{"formula": "Au1 K1 S5", "sg": "Ibam", "case": "As_{S}, 16k site at (0.21, 0.18, 0.11)", "xc": "r²SCAN with HSE06 band edges", "number of unpaired electrons in the +1 charge state": 0.00, "number of unpaired electrons in the 0 charge state": 1, "number of unpaired electrons in the -1 charge state": 0.00}
{"formula": "TeSe5", "sg": "C2", "case": "(100) surface, 5.3 Å film", "xc": "rev-vdW-DF2", "VBM depth below vacuum [eV]": 6.0}
{"formula": "P4 Pd7 Tb3(112)", "sg": "C2/m", "case": "top layer PdP, then P", "xc": "r²SCAN", "work function [eV]": 4.2}
{"formula": "As2 Se1 Sn4", "sg": "R3̄m", "xc": "r²SCAN+rVV10", "atomic volume [Å³/atom]": 26}
{"formula": "In4 Ru1 Sc5", "sg": "P4/mmm", "xc": "r²SCAN", "Sc 3d orbital occupancy per atom": 1.9, "E_F-referenced center of mass of the occupied Sc 3d partial DOS [eV]": -1.67, "Ru 4d orbital occupancy per atom": 7.5, "E_F-referenced center of mass of the occupied Ru 4d partial DOS [eV]": -2.21, "In 5s orbital occupancy per atom": 1.2, "E_F-referenced center of mass of the occupied In 5s partial DOS [eV]": -5.94}
{"formula": "As4 Si1 Sn1 Zn2", "sg": "I4̄2m", "xc": "PET-OMAD-S (machine-learned potential)", "remark": "without LO-TO splitting", "highest phonon wavenumber at q = 0 (without LO–TO splitting) [cm⁻¹]": 397}
{"formula": "Cu1 Ni1 Zr4", "sg": "I422", "xc": "r²SCAN", "shear elastic modulus [GPa]": 16, "Young modulus [GPa]": 47}
{"formula": "ZrNbN2", "sg": "P4/mmm", "case": "+1.12% shear strain between [110] and [001]", "xc": "optB88-vdW", "DOS within ~0.2 eV of E_F [states/eV per atom]": 0.462, "Fermi velocity averaged over the Fermi surface [10⁵ m/s]": 8.085, "energy relative to the unstrained structure [meV per atom]": 0.378, "shear stress [GPa]": 1.037}
{"formula": "α-quartz-type GaAsO4", "sg": "P3121", "case": "interstitial Ga, in the growth that favours it most", "xc": "r²SCAN with HSE06 band edges", "remark": "further charges may be stable", "defect formation energy E^f for a mid-gap Fermi level [eV]": 3.04}
{"formula": "C15H17ClN2O", "sg": "P-1", "xc": "r²SCAN+rVV10", "VB1–VB2 splitting [eV]": 0.40}
{"formula": "w-BN", "sg": "P63mc", "case": "(10-10) surface", "xc": "r²SCAN", "E_surf [J/m2]": 2.2}
{"formula": "Ga1 Ir1 Ru1 V1", "sg": "F4̄3m", "xc": "rSCAN", "atomic volume [Å³/atom]": 14}
{"formula": "Pbca HfO2(001) on P213 RuGe(100)", "xc": "r²SCAN+rVV10 with HSE06 band edges", "hole barrier from the film into the substrate [eV]": -3.99, "electron barrier from the substrate into the film [eV]": 1.47}
{"formula": "Ca2 Pt2 Sr1", "sg": "Cmc2₁", "xc": "r²SCAN", "density of electronic states at ε_F [per eV per atom]": 0.20}
{"formula": "Ho4 N2 S3", "sg": "C2/m", "xc": "HSE", "remark": "4f levels left out", "computed energy band gap [eV]": 2.3}
{"formula": "Ga1 Pd1 Pt2", "sg": "Fmmm", "xc": "r²SCAN", "atomic volume [Å³/atom]": 15}
{"formula": "Au1 Ni1 Sn1", "sg": "Pnma", "xc": "r²SCAN", "reflectance at 450 nm [%]": 54, "reflectance at 550 nm [%]": 51, "reflectance at 633 nm [%]": 56, "reflectance at 650 nm [%]": 57}
{"formula": "X1-Y₂SiO₅", "case": "N_{O}, atomic position 4e: 0.29, 0.07, 0.34", "xc": "r²SCAN with HSE06 band edges", "zero-phonon line (ZPL) for electron capture at q = 0 [eV]": 4.31, "lattice reorganization energy λ (e⁻ capture, initial q = 0) [eV]": 1.39, "average phonon energy ⟨ħω⟩ for electron trapping at a defect of charge 0 [meV]": 63, "lower limit on the Huang–Rhys factor for electron capture by a center of charge 0": 22.0, "vertical emission energy for radiative electron capture by the 0 state [eV]": 2.93}
{"formula": "Cl1 Cs1 H1 Rb1", "sg": "R3m", "xc": "AM05", "atomic volume [Å³/atom]": 36}
{"formula": "Cd5 Se4 Te1", "sg": "P3m1", "case": "temperature: 300, doping: 20", "xc": "a constant relaxation time in r²SCAN", "CRTA Seebeck coefficient α at a p-type carrier density of 10²⁰ cm⁻³ and 300 K [μV/K]": 91}
{"formula": "BaAu2SiSeS3", "sg": "P1", "xc": "r²SCAN", "remark": "signs depend on the cell's orientation", "second harmonic generation (SHG) coefficient d22 [pm/V]": 1.12, "second harmonic generation (SHG) coefficient d14 [pm/V]": -0.88, "second harmonic generation (SHG) coefficient d11 [pm/V]": 0.69, "second harmonic generation (SHG) coefficient d31 [pm/V]": -0.02}
{"formula": "rhombohedral Bi", "xc": "PET-OMAD-S (machine-learned potential)", "remark": "without LO-TO splitting", "highest phonon wavenumber at q = 0 (without LO–TO splitting) [cm⁻¹]": 91, "observed": "highest zone-centre phonon 100 cm⁻¹ (rhombohedral, inelastic neutron scattering)"}
{"formula": "LiScGeO4", "sg": "Pnma", "xc": "r²SCAN", "electron effective mass m_e* along the a direction [mₑ]": 0.60, "conduction-band effective mass along b [mₑ]": 0.63, "electron effective mass m_e* along the c direction [mₑ]": 0.80}
{"formula": "Co3 Ni1 O8 Pb1", "sg": "C2/m", "xc": "r²SCAN+U", "elastic stiffness constant C44 [GPa]": 44.7, "elastic stiffness constant C55 [GPa]": 58.5, "elastic stiffness constant C66 [GPa]": 85.7, "elastic stiffness constant C15 [GPa]": 9.2, "elastic stiffness constant C25 [GPa]": -9.1, "elastic stiffness constant C35 [GPa]": 1.3}
{"formula": "Co2 La5 Te1", "sg": "I4/mcm", "xc": "r²SCAN", "magnetic moment at the Co site [μ_B]": 0.79}
{"formula": "Tb7MnI12", "sg": "R-3", "xc": "r²SCAN+rVV10", "V_zz(Mn) [×10²¹ V/m²]": -0.47, "EFG asymmetry parameter η at the Mn site": 0.00, "size of the Mn NMR quadrupolar coupling C_Q [MHz]": 3.78, "position of the highest-frequency peak in the manganese NQR spectrum [MHz]": 1.13}
{"formula": "Mo1 S8 Sn2 W1", "sg": "P3m1", "case": "uniaxial strain ∥ [11̄00]: -1%", "xc": "r²SCAN0", "remark": "doubtful: the step to a band edge, which was taken from another method's bands, may not hold here", "computed minimum direct energy gap [eV]": 2.271}
{"formula": "Fr2CuF6", "sg": "I4/mmm", "xc": "r²SCAN + SOC", "magnetic anisotropy energy density [MJ/m³]": -0.17, "anisotropy energy E_ani [meV per magnetic atom]": -0.20, "spin magnetisation [T]": 0.06}
{"formula": "In5 Mg5 Sn2", "sg": "C2/m", "xc": "r²SCAN", "plasma energy ħω_p [eV]": 6.87, "Fermi velocity v_F (rms) [×10⁵ m/s]": 10.8, "resistivity–mean free path product (ρλ) [×10⁻¹⁶ Ω m²]": 11.9, "lowest free-carrier plasma energy [eV]": 6.54, "highest plasma frequency ω_p in any direction [eV]": 7.29, "ρλ along the most favorable axis [×10⁻¹⁶ Ω m²]": 10.4}
{"formula": "AgSeF5", "sg": "Cc", "xc": "r²SCAN", "hydrostatic pressure coefficient of the energy gap [meV/GPa]": 180, "computed volume deformation potential of the band gap a_V [eV]": -2.69, "computed hydrostatic deformation potential of the lowest direct gap (dE/d ln V) [eV]": -2.69, "K [GPa]": 15.0}
{"formula": "Bi2 Cl2 Se1 Te1", "sg": "P3m1", "xc": "r²SCAN+rVV10", "energy above the hull (EAH) [meV per atom]": 17, "cohesive energy [eV/atom]": 2.91, "mass per unit volume [g/cm3]": 6.14, "formation energy with SOC [eV/atom]": -0.666}
{"formula": "Al2 Mg3 N4", "sg": "C2/c", "xc": "HSE", "computed energy band gap [eV]": 4.1}